Calculated properties

We ran r2SCAN+U shifted to the HSE06 gap on Li5Co3O8 in C2/m and found that its long-wavelength index of refraction is 2.46, its ion-clamped dielectric constant is 6.06, its refractive index at 589 nm is 2.77, its zero-frequency electronic birefringence Δn(0) is 0.395, its optical birefringence at 589 nm is 0.677 and its threshold energy for direct absorption of 1 per micrometer is 2.32 eV. When Ba6AsP3 in R3 is calculated with r2SCAN+rVV10 shifted to the HSE06 gap, the long-wavelength index of refraction is 2.61, the ion-clamped dielectric constant is 6.82, the refractive index at 589 nm is 3.50, the zero-frequency electronic birefringence Δn(0) is 0.134, the optical birefringence at 589 nm is 0.827 and the threshold energy for direct absorption of 1 per micrometer is 1.70 eV. When CsNaBiF6 in P-31c is calculated with r2SCAN shifted to the HSE06 gap, the long-wavelength index of refraction is 1.48, the ion-clamped dielectric constant is 2.19, the refractive index at 589 nm is 1.50 and the zero-frequency electronic birefringence Δn(0) is 0.008. We ran r2SCAN+rVV10 shifted to the HSE06 gap on C17H13F3O2S in P-1 and found that its long-wavelength index of refraction is 1.77, its ion-clamped dielectric constant is 3.14, its refractive index at 589 nm is 1.84, its zero-frequency electronic birefringence Δn(0) is 0.255, its optical birefringence at 589 nm is 0.309 and its Abbe number (νd) is 14. We ran r2SCAN+rVV10 shifted to the HSE06 gap on AgAuAl2Te4 in I-42m and found that its long-wavelength index of refraction is 2.92, its ion-clamped dielectric constant is 8.51, its refractive index at 589 nm is 3.36, its zero-frequency electronic birefringence Δn(0) is 0.095, its optical birefringence at 589 nm is 0.212 and its threshold energy for direct absorption of 1 per micrometer is 1.24 eV. When NaBaAgH4 in P3m1 is calculated with r2SCAN shifted to the HSE06 gap, the long-wavelength index of refraction is 2.10, the ion-clamped dielectric constant is 4.41, the refractive index at 589 nm is 2.23, the zero-frequency electronic birefringence Δn(0) is 0.011, the optical birefringence at 589 nm is 0.027 and the Abbe number (νd) is 11. When RbTl3Br8 in C2/m is calculated with r2SCAN+rVV10 shifted to the HSE06 gap, the long-wavelength index of refraction is 1.96, the ion-clamped dielectric constant is 3.83, the refractive index at 589 nm is 2.08, the zero-frequency electronic birefringence Δn(0) is 0.088, the optical birefringence at 589 nm is 0.106 and the threshold energy for direct absorption of 1 per micrometer is 2.73 eV. When Ca2NiSbO6 in P-1 is calculated with r2SCAN+U shifted to the HSE06 gap, the long-wavelength index of refraction is 2.32, the ion-clamped dielectric constant is 5.40, the refractive index at 589 nm is 2.87, the zero-frequency electronic birefringence Δn(0) is 0.329, the optical birefringence at 589 nm is 0.503 and the threshold energy for direct absorption of 1 per micrometer is 1.98 eV. We ran r2SCAN+rVV10 shifted to the HSE06 gap on Ba2Zr6PCl17 in I4/m and found that its long-wavelength index of refraction is 2.76, its ion-clamped dielectric constant is 7.61, its refractive index at 589 nm is 2.54, its zero-frequency electronic birefringence Δn(0) is 0.082, its optical birefringence at 589 nm is 0.027 and its threshold energy for direct absorption of 1 per micrometer is 0.88 eV. When CsIF4 in I4/mcm is calculated with r2SCAN shifted to the HSE06 gap, the long-wavelength index of refraction is 1.57, the ion-clamped dielectric constant is 2.47, the refractive index at 589 nm is 1.59, the zero-frequency electronic birefringence Δn(0) is 0.107, the optical birefringence at 589 nm is 0.114 and the Abbe number (νd) is 38. We ran r2SCAN+rVV10 shifted to the HSE06 gap on C6H24B2CrN2 in C2/c and found that its long-wavelength index of refraction is 1.59, its ion-clamped dielectric constant is 2.52, its refractive index at 589 nm is 1.60, its zero-frequency electronic birefringence Δn(0) is 0.027, its optical birefringence at 589 nm is 0.029 and its Abbe number (νd) is 54. When MgCoF6 in R-3 is calculated with r2SCAN+U shifted to the HSE06 gap, the long-wavelength index of refraction is 1.70, the ion-clamped dielectric constant is 2.89, the refractive index at 589 nm is 1.75, the zero-frequency electronic birefringence Δn(0) is 0.005, the optical birefringence at 589 nm is 0.006 and the Abbe number (νd) is 18. When C16H16BeN2O3 in P-1 is calculated with r2SCAN+rVV10 shifted to the HSE06 gap, the long-wavelength index of refraction is 1.81, the ion-clamped dielectric constant is 3.28, the refractive index at 589 nm is 1.89, the zero-frequency electronic birefringence Δn(0) is 0.312, the optical birefringence at 589 nm is 0.353 and the Abbe number (νd) is 12. When Li8FeO6 in P-1 is calculated with r2SCAN+U shifted to the HSE06 gap, the long-wavelength index of refraction is 2.01, the ion-clamped dielectric constant is 4.04, the refractive index at 589 nm is 2.21, the zero-frequency electronic birefringence Δn(0) is 0.259, the optical birefringence at 589 nm is 0.442 and the threshold energy for direct absorption of 1 per micrometer is 2.57 eV. We ran r2SCAN+rVV10 shifted to the HSE06 gap on C8H18MnN16O6 in P-1 and found that its long-wavelength index of refraction is 1.72, its ion-clamped dielectric constant is 2.95, its refractive index at 589 nm is 1.76, its zero-frequency electronic birefringence Δn(0) is 0.477, its optical birefringence at 589 nm is 0.542 and its Abbe number (νd) is 24. When Ba2Co2ClF7 in P21/m is calculated with r2SCAN+U shifted to the HSE06 gap, the long-wavelength index of refraction is 1.61, the ion-clamped dielectric constant is 2.58, the refractive index at 589 nm is 1.62, the zero-frequency electronic birefringence Δn(0) is 0.040, the optical birefringence at 589 nm is 0.043 and the Abbe number (νd) is 65. We ran r2SCAN shifted to the HSE06 gap on MgSiF6 in P-31c and found that its long-wavelength index of refraction is 1.38, its ion-clamped dielectric constant is 1.90, its refractive index at 589 nm is 1.38, its zero-frequency electronic birefringence Δn(0) is 0.001, its optical birefringence at 589 nm is 0.001 and its Abbe number (νd) is 160. When C19H16FN3O in P-1 is calculated with r2SCAN+rVV10 shifted to the HSE06 gap, the long-wavelength index of refraction is 1.87, the ion-clamped dielectric constant is 3.50, the refractive index at 589 nm is 1.98, the zero-frequency electronic birefringence Δn(0) is 0.596, the optical birefringence at 589 nm is 0.780 and the threshold energy for direct absorption of 1 per micrometer is 3.39 eV. When VI2 (vanadium diiodide) in R-3m is calculated with r2SCAN+U+rVV10 shifted to the HSE06 gap, the long-wavelength index of refraction is 2.14, the ion-clamped dielectric constant is 4.59, the refractive index at 589 nm is 2.22, the zero-frequency electronic birefringence Δn(0) is 0.078, the optical birefringence at 589 nm is 0.093 and the Abbe number (νd) is 21. We ran r2SCAN+rVV10 shifted to the HSE06 gap on C12H13IN2O4 in P21 and found that its long-wavelength index of refraction is 1.80, its ion-clamped dielectric constant is 3.26, its refractive index at 589 nm is 1.86, its zero-frequency electronic birefringence Δn(0) is 0.441, its optical birefringence at 589 nm is 0.499 and its Abbe number (νd) is 19. When Na4Ni3Sb2O10 in C2/m is calculated with r2SCAN+U shifted to the HSE06 gap, the long-wavelength index of refraction is 1.84, the ion-clamped dielectric constant is 3.37, the refractive index at 589 nm is 1.87, the zero-frequency electronic birefringence Δn(0) is 0.112, the optical birefringence at 589 nm is 0.123 and the Abbe number (νd) is 36. We ran r2SCAN+U shifted to the HSE06 gap on Li4ZnMnO6 in C2 and found that its long-wavelength index of refraction is 3.39, its ion-clamped dielectric constant is 11.5, its refractive index at 589 nm is 2.26, its zero-frequency electronic birefringence Δn(0) is 0.654, its optical birefringence at 589 nm is 0.427 and its threshold energy for direct absorption of 1 per micrometer is 1.32 eV. When Na4SrAs2 in R-3m is calculated with r2SCAN+rVV10 shifted to the HSE06 gap, the long-wavelength index of refraction is 2.76, the ion-clamped dielectric constant is 7.61, the refractive index at 589 nm is 3.23, the zero-frequency electronic birefringence Δn(0) is 0.110, the optical birefringence at 589 nm is 0.077 and the threshold energy for direct absorption of 1 per micrometer is 1.23 eV. When Zn2B2O5 in P-1 is calculated with r2SCAN shifted to the HSE06 gap, the long-wavelength index of refraction is 1.74, the ion-clamped dielectric constant is 3.03, the refractive index at 589 nm is 1.76, the zero-frequency electronic birefringence Δn(0) is 0.077, the optical birefringence at 589 nm is 0.080 and the Abbe number (νd) is 65.